Simulation summary

| Compound | Symmetry | Functional | Result |
|---|---|---|---|
| Os₃Eu₂B₅ | #5 | DFT-r2SCAN | interband ε2 at 3 eV 13; interband ε2 at 5 eV 10 |
| Li2CaCeF8 | I-4 | DFT-r2SCAN | ratio of bulk modulus to shear modulus 2.69; longitudinal sound velocity 5.32 km s⁻¹; sound velocity vT (shear mode) 2.65 km s⁻¹; average speed of sound 2.98 km s⁻¹; characteristic Debye temperature Θ 384 K; κph,min 1.1 W m-1 K-1 |
| Ra₂BaCoO₆ | #2 | r2SCAN+U | magnetization M 0.00 Bohr magnetons per atom |
| Cs3SbBr2F6 | C2/m | DFT-HSE06 | calculated minimum direct band gap 3.84 eV; calculated Eg^SOC 3.72 eV; calculated smallest direct gap including spin–orbit coupling (SOC) 3.72 eV |